When holes in Ca₂BaAs₂ (P3̄m1, #164) is calculated with r²SCAN + SOC, the Seebeck coefficient at 900 K and a carrier concentration of 1e+18 cm⁻³ is 837 μV K⁻¹, the Seebeck coefficient at 900 K and a carrier concentration of 1e+19 cm⁻³ is 640 μV K⁻¹, the Seebeck coefficient at 900 K and a carrier concentration of 1e+20 cm⁻³ is 442 μV K⁻¹ and the Seebeck coefficient at 900 K and a carrier concentration of 1e+21 cm⁻³ is 246 μV K⁻¹. When holes in HgTe (F4̄3m, #216) is calculated with HSE06 + SOC, the Seebeck coefficient at 900 K and a carrier concentration of 1e+18 cm⁻³ is -45 μV K⁻¹, the Seebeck coefficient at 900 K and a carrier concentration of 1e+19 cm⁻³ is 18 μV K⁻¹, the Seebeck coefficient at 900 K and a carrier concentration of 1e+20 cm⁻³ is 168 μV K⁻¹ and the Seebeck coefficient at 900 K and a carrier concentration of 1e+21 cm⁻³ is 78 μV K⁻¹. When conduction electrons in Hg₄TeSeS₂ (I4̄2m, #121) is calculated with r²SCAN + SOC (remark: The undoped crystal's own electrons and holes change the coefficient by 10 μV/K or more up to 10¹⁸ per cm³ at 300 K, up to 10¹⁹ at 600 K and up to 10¹⁹ at 900 K, and the second set's often at heavier doping and lower temperature too. Those values hang on the gap, and on giving electrons and holes the same relaxation time. r2SCAN usually makes a gap too narrow), the Seebeck coefficient at 900 K and a carrier concentration of 1e+18 cm⁻³ is -42 μV K⁻¹, the Seebeck coefficient at 900 K and a carrier concentration of 1e+19 cm⁻³ is -61 μV K⁻¹ and the Seebeck coefficient at 900 K and a carrier concentration of 1e+20 cm⁻³ is -69 μV K⁻¹. When conduction electrons in AuAgY₂O₄ (P6̄m2, #187) is calculated with r²SCAN + SOC, the Seebeck coefficient at 900 K and a carrier concentration of 1e+18 cm⁻³ is -637 μV K⁻¹, the Seebeck coefficient at 900 K and a carrier concentration of 1e+19 cm⁻³ is -439 μV K⁻¹, the Seebeck coefficient at 900 K and a carrier concentration of 1e+20 cm⁻³ is -247 μV K⁻¹ and the Seebeck coefficient at 900 K and a carrier concentration of 1e+21 cm⁻³ is -104 μV K⁻¹.